Compound & Symmetry & Theory & Cell volume V [Å³] & Number of formula units Z & Volume per atom [Å³] \\
\hline
Pr2Ti3O8I2 & Pbcn & r²SCAN & 1030 & 4 & 17.16 \\